Simulation summary

At the r²SCAN level, Pt₂Co₂V (space group P4/m, no. 83) shows a ΔEf of -0.29 eV per atom.
At the r²SCAN level, SnPbNa (space group P-6m2, no. 187) shows a ΔEf of -0.15 eV per atom.
Experimentally, LiBO2 (P21/c) has a formation enthalpy of -1019.2 kJ/mol (298.15 K). According to HSE, LiBO2 (space group Cmc21) has a ΔEf of -2.42 eV per atom.
At the GGA-PBE level, A15 V₃Sb (space group Pm-3n, no. 223) shows a ΔEf of -0.21 eV per atom.